When the (010) surface of Cd2SeTe (Cm) (6.7 Å film) is calculated with hybrid DFT (HSE06), the surface formation energy is 0.24 J/m².
When hole carriers in La₃Mg₂Sb₃O₁₄ (R3̄m) is calculated with r2SCAN+SOC, the maximum S²σ/τ at 300 K is 15 ×10¹⁰ W/(m K² s), the maximum S²σ/τ at 600 K is 22 ×10¹⁰ W/(m K² s) and the maximum S²σ/τ at 900 K is 22 ×10¹⁰ W/(m K² s).